Computed values

DFT-PBEsol predicts that Bi<sub>2</sub>TiScO<sub>6</sub> (Amm2) has a unit cell volume (Z = 2) of 268.4 Å³.
DFT (r2SCAN) gives CuInS<sub>2</sub> (Pna2<sub>1</sub>) a cell volume V (16 atoms) of 339.2 Å³.
DFT-PBEsol gives LuVO<sub>4</sub> (P2/c) a volume of the conventional unit cell of 129.6 Å³ and a number of formula units Z of 2.
r2SCAN+rVV10 predicts that C4H10Bi (P21/c) has a volume of the unit cell of 573.6 Å³ and a number of formula units Z of 4.
N12 predicts that Y<sub>2</sub>PdCuAl<sub>4</sub> (Amm2) has a conventional cell volume (16 atoms) of 291.1 Å³.
PBE+D3(BJ) predicts that orthorhombic WTe<sub>2</sub> has a volume of the unit cell (Z = 4) of 297.6 Å³ and a volume per atom of 24.80 Å³.
DFT (r2SCAN) predicts that LiAcRh<sub>4</sub> (P-6m2) has a unit cell volume (Z = 1) of 104.8 Å³.
DFT-PBE predicts that Al4Sb3N (P-43m) has a unit cell volume (8 atoms) of 188.2 Å³.
DFT (r2SCAN) predicts that CaCu6Ge2 (Cmcm) has a volume of the unit cell of 558.7 Å³, a number of atoms in the cell of 36 and a volume per atom of 15.52 Å³.
hybrid DFT (HSE06) gives LiTiRhGe (F-43m) a volume of the conventional unit cell (Z = 4) of 215.2 Å³.
PET-OMAD-S (machine-learned potential) gives NbMo<sub>2</sub> (I4/mmm) a unit cell volume (Z = 2) of 95.93 Å³.
PET-MAD-S 1.6 (machine-learned potential) gives Cd2HgS2Se (Cm) a unit cell volume (12 atoms) of 321.0 Å³.
r2SCAN+rVV10 predicts that AuSbTe (P-3m1) has a cell volume V of 151.3 Å³ and a number of formula units Z of 2.
PBE+D3 gives monoclinic MoO<sub>2</sub> a volume of the conventional unit cell of 132.0 Å³, a number of formula units Z of 4 and a volume per atom of 11.00 Å³.
r2SCAN+SOC gives Hf<sub>2</sub>NbN (Cmmm) a cell volume V (Z = 2) of 131.1 Å³.
DFT-PBE gives LaPd<sub>2</sub>Sb<sub>2</sub> (P4/nmm) a unit cell volume (Z = 2) of 234.0 Å³.
DFT (r2SCAN) predicts that Zr<sub>2</sub>Nb<sub>5</sub>C<sub>2</sub> (P4/nmm) has a unit cell volume (Z = 2) of 288.7 Å³ and a volume per atom of 16.04 Å³.
DFT (LDA) predicts that PbZnO2 (Pmma) has a unit cell volume of 138.7 Å³ and a number of atoms in the cell of 8.
hybrid DFT (HSE06) gives Au8Zn2In (C2/m) a cell volume (22 atoms) of 381.0 Å³.
DFT (r2SCAN) predicts that RuZn<sub>4</sub> (I4/m) has a unit cell volume (Z = 2) of 136.3 Å³.
r2SCAN+rVV10 predicts that NpH<sub>3</sub>CPO<sub>5</sub> (P-1) has a volume of the conventional unit cell of 286.2 Å³ and a number of formula units Z of 2.
DFT (LDA) predicts that Co5Pt3Ni2 (P2/m) has a unit-cell volume of 116.8 Å³, a number of formula units Z of 1 and a volume per atom of 11.68 Å³.
r2SCAN+rVV10 predicts that Mn<sub>2</sub>InTiTe<sub>5</sub> (Pm) has a volume of the conventional unit cell of 539.6 Å³ and a number of formula units Z of 2.
DFT-PBEsol gives TiAuAg (I4mm) a volume of the conventional unit cell of 98.48 Å³ and a number of atoms in the cell of 6.
r2SCAN0 gives CrB-type YSi (Cmcm) a unit cell volume of 172.3 Å³ and a number of atoms in the cell of 8.
DFT (r2SCAN) predicts that MgTe (F-43m) has a unit-cell volume (Z = 4) of 270.4 Å³ and a volume per atom of 33.81 Å³.
r2SCAN+rVV10 gives Fr2RbYCl6 (Fm-3m) a volume of the conventional unit cell (Z = 4) of 1456 Å³.
DFT (r2SCAN) predicts that Nd3Pd3Bi4 (I-43d) has a cell volume of 1032 Å³ and a number of atoms in the cell of 40.
MACE-MPA-0 (machine-learned potential) predicts that famatinite-type Cu<sub>3</sub>AsSe<sub>4</sub> has a unit cell volume of 355.9 Å³ and a number of atoms in the cell of 16.
r2SCAN+D4 gives wurtzite-derived ZnSiN<sub>2</sub> a unit cell volume (16 atoms) of 163.0 Å³.
DFT (LDA) predicts that WMoO<sub>6</sub> (Pmm2) has a unit-cell volume of 109.1 Å³ and a number of formula units Z of 1.
DFT-PBEsol gives ScGaN<sub>2</sub> (Cmmm) a conventional cell volume of 250.6 Å³, a number of formula units Z of 6 and a volume per atom of 10.44 Å³.